First-principles data

compound  space group  theory  remark  result
ScInTe3  R3m  r2SCAN+rVV10  -  volume of the conventional unit cell (hexagonal axes) 494.9 Å³; number of formula units Z 3; volume per atom 32.99 Å³
Ag3POSe3  Cm  r2SCAN meta-GGA  -  volume of the conventional unit cell 364.3 Å³; number of atoms in the cell 16
PoSe2  C2/m  optPBE-vdW  -  cell volume (Z = 2) 182.2 Å³; volume per atom 30.37 Å³
MgBe3C4N8  I222  GGA-PBEsol  -  unit cell volume (32 atoms) 331.8 Å³
ordered Hf0.2Ti0.8SSe  P3m1  PBE+D3(BJ)  -  volume of the unit cell (15 atoms) 298.4 Å³
Mn2Fe3Al  P2/m  GGA-PBEsol  -  cell volume V (Z = 1) 63.42 Å³
KZnUTe3  P2_1/m  r2SCAN+rVV10  -  cell volume V (12 atoms) 419.3 Å³
CaMg2H6  P4/mmm  PET-MAD-S 1.6 (machine-learned potential)  -  volume of the conventional unit cell (9 atoms) 106.0 Å³
MgZnS2  P3m1  SCAN+rVV10  -  unit cell volume 83.26 Å³; number of formula units Z 1
YCu4Ga  Cmmm  GGA-PBEsol  -  cell volume 176.6 Å³; number of atoms in the cell 12; volume per atom 14.71 Å³
HeNi4P12  Im-3  r2SCAN meta-GGA  -  unit-cell volume (Z = 2) 475.7 Å³
U3N5  C2/c  r2SCAN meta-GGA  -  unit cell volume 1843 Å³; number of atoms in the cell 128
Mn2SSe  C2/m  GGA-PBEsol  -  cell volume 137.4 Å³; number of formula units Z 2
Ta3N5  Cmcm  r2SCAN meta-GGA  -  unit cell volume (Z = 4) 409.0 Å³
Sr8Al11MoO24Se2  P1  r2SCAN meta-GGA  -  unit cell volume 814.7 Å³; number of atoms in the cell 46; volume per atom 17.71 Å³
Ag3Zn6Ga2  C2/m  r2SCAN meta-GGA  -  cell volume 359.7 Å³; number of atoms in the cell 22
V4W3Rh  Pmmm  r2SCAN meta-GGA  -  cell volume (8 atoms) 113.5 Å³
Sr7Ni5Ga2O20  C2  r2SCAN meta-GGA  -  cell volume (Z = 2) 822.1 Å³; volume per atom 12.09 Å³
LiCaP  P6_3/mmc  LAK  -  volume of the conventional unit cell (Z = 2) 115.7 Å³
Pb3Sn2S2Se3  R3m  HISS+SOC  doubtful: the cells may differ in a second way, such as a distortion that only some of them made, so their differences needn't come from the stated change  cell volume (hexagonal axes, 30 atoms) 827.9 Å³
Hf15PdC8N8  P1  r2SCAN meta-GGA  -  unit cell volume (Z = 1) 389.4 Å³; volume per atom 12.17 Å³
RbPbMnCl5  C2/c  r2SCAN+U+rVV10  -  volume of the conventional unit cell (32 atoms) 1022 Å³
Li6MnO4  P4_2/nmc  PBE+U  -  unit cell volume (22 atoms) 209.4 Å³
Zr3CuP  Cmcm  r2SCAN meta-GGA  -  unit cell volume 393.3 Å³; number of formula units Z 4